La6SnSb [P4/mmm] by r2SCAN -> lanthanum 5d density of states at the Fermi energy per eV per lanthanum atom 1.35, lanthanum 4f density of states at the Fermi energy per eV per lanthanum atom 0.15, tin 5s density of states at the Fermi energy per eV per tin atom 0.012, tin 5p density of states at the Fermi energy per eV per tin atom 0.28, antimony 5s density of states at the Fermi energy per eV per antimony atom 0.012, antimony 5p density of states at the Fermi energy per eV per antimony atom 0.20
Hf2Zr3 [C2/c] by r2SCAN -> hafnium 5d density of states at the Fermi energy per eV per hafnium atom 0.59, zirconium 4d density of states at the Fermi energy per eV per zirconium atom 0.65
FeMo₂B₂ [P4/mbm] by r2SCAN -> molybdenum 4d density of states at the Fermi energy per eV per molybdenum atom 0.59, iron 3d density of states at the Fermi energy per eV per iron atom 0.50, boron 2p density of states at the Fermi energy per eV per boron atom 0.082
BaSn2Te4 [I422] by r2SCAN+rVV10 -> barium 5d density of states at the Fermi energy per eV per barium atom 0.085, tin 5s density of states at the Fermi energy per eV per tin atom 0.23, tin 5p density of states at the Fermi energy per eV per tin atom 0.096, tellurium 5s density of states at the Fermi energy per eV per tellurium atom 0.011, tellurium 5p density of states at the Fermi energy per eV per tellurium atom 0.29